rev-vdW-DF2 gives oxygen (I4/mmm, no. 139) (4 GPa) a volume of 10 Å^3/atom.
r2SCAN + spin-orbit coupling gives GeSiSe3 (C2/m) (remark: The undoped crystal's own electrons and holes change the coefficient by 10 μV/K or more up to 10¹⁸ per cm³ at 900 K, and the second set's often at heavier doping and lower temperature too. Those values hang on the gap, and on giving electrons and holes the same relaxation time. r2SCAN usually makes a gap too narrow. HSE06 gives these bands a gap of 1.55 eV) an intrinsic conductivity per unit relaxation time (σ/τ) along the best-conducting principal axis at T = 600 K of 0.00052 ×10¹⁸ per Ω m s, an intrinsic conductivity per unit relaxation time (σ/τ) along the best-conducting principal axis at T = 900 K of 0.029 ×10¹⁸ per Ω m s, a relaxation-time-normalized conductivity at 600 K (undoped, second-highest principal value) of 0.00012 ×10¹⁸ per Ω m s, a relaxation-time-normalized conductivity at 900 K (undoped, second-highest principal value) of 0.0061 ×10¹⁸ per Ω m s, a relaxation-time-normalized conductivity at 600 K (undoped, third-highest principal value) of 1.9e-05 ×10¹⁸ per Ω m s and a relaxation-time-normalized conductivity at 900 K (undoped, third-highest principal value) of 0.0011 ×10¹⁸ per Ω m s.
r2SCAN meta-GGA predicts that SrIr2Al2 (I4/mmm, no. 139) has a lightness (L*) of 81, an a* coordinate in CIELAB color space of -2, a b* coordinate in CIELAB colour space of 1 and a CIELAB chroma C* of 2.
r2SCAN+rVV10 predicts that K2GeBr4 (Fdd2, no. 43) has a 3p-projected electron count per K site in the occupied bands of 6.0, a barycentre of the filled part of the K 3p band referenced to the valence band edge Ev of -12.41 eV, a 4s-projected electron count per Ge site in the occupied bands of 1.9, a barycentre of the filled part of the Ge 4s band referenced to the valence band edge Ev of -5.78 eV, a 4p-projected electron count per Ge site in the occupied bands of 1.7 and a 4p-projected electron count per Br site in the occupied bands of 5.5.
r2SCAN meta-GGA gives NaLiCuBr3 (P21/m) a conduction-band effective mass of 0.43 m0.
r2SCAN+rVV10 shifted to the HSE06 gap predicts that C24H22CuN4O10S2 (P-1, no. 2) has an energy at which direct absorption first reaches 1 per micrometre of 4.32 eV, a calculated absorption onset energy minus bandgap of 1.00 eV, an energy at which direct absorption first reaches 10 per micrometre of 4.40 eV, an α at 589 nm (direct transitions only) of 0.00 per μm and a η_max of an ideal 0.5 μm thick solar cell (direct transitions only) of 0.1 %.
r2SCAN+rVV10 gives Y8Ge3Te4Se (R-3m, no. 166) a reflectivity at 450 nm of 32 %, a reflectivity at 550 nm of 33 %, a reflectivity at 633 nm of 37 % and a reflectivity at 650 nm of 37 %.
PET-OMAD-S (machine-learned potential) predicts that MgHg2Zn3Te6 (Pmm2, no. 25) (2 GPa) has a volume of 30 Å^3/atom.
r2SCAN meta-GGA predicts that Ru2Zn2P (P4/mbm, no. 127) has an electronic DOS at the Fermi energy of 0.32 per eV per atom.
r2SCAN meta-GGA predicts that Mg3PdAu12 (P4/mmm, no. 123) has a compression modulus of 134 GPa.
r2SCAN meta-GGA gives BaGa2As2 (P2_1/c, no. 14) a maximum directional lattice thermal conductivity at 300 K from the Boltzmann transport equation with r2SCAN of 2.56 W/(m K).
r2SCAN meta-GGA gives Ca3Sn (P63/mmc) a worst-axis resistivity scaling figure of merit ρ0 × λ of 57.9 ×10⁻¹⁶ Ω m².
r2SCAN+U gives NiPO4 (P21/c) an antiferromagnetic transition temperature of 52 K, a mean-field critical temperature of 108 K, a Weiss constant θ of -127 K, a spin wave (SW) bandwidth WSW of 19 meV, a spin-wave velocity vsw (maximum) of 12 km/s and a magnon velocity (minimum) of 2.1 km/s.
r2SCAN meta-GGA predicts that Sc2Zn3Ga (Fmmm, no. 69) has a plasma frequency of 4.22 eV, a Fermi velocity vF (rms) of 4.82 ×10⁵ m/s, a λ × ρ0 of 14.2 ×10⁻¹⁶ Ω m², a minimum unscreened plasma frequency of 3.80 eV, a largest intraband plasma frequency of 4.72 eV and a ρλ along the most favorable axis of 11.4 ×10⁻¹⁶ Ω m².
r2SCAN + spin-orbit coupling predicts that cubic silver phosphate (remark: The undoped crystal's own electrons and holes change the coefficient by 10 μV/K or more up to 10¹⁸ per cm³ at 600 K and up to 10²⁰ at 900 K, and the second set's often at heavier doping and lower temperature too. Those values, of which some even have their sign reversed, hang on the gap, and on giving electrons and holes the same relaxation time. r2SCAN usually makes a gap too narrow. HSE06 gives these bands a gap of 1.76 eV) has an undoped Seebeck coefficient at 300 K in the density-of-states scattering model of -967 μV K⁻¹, an undoped Seebeck coefficient at 600 K in the density-of-states scattering model of -491 μV K⁻¹ and an undoped Seebeck coefficient at 900 K in the density-of-states scattering model of -330 μV K⁻¹.
GGA-PBEsol gives Ca2Pt2Cd (Immm, no. 71) a N(E) within ~0.4 eV of EF of 0.405 states/eV per atom.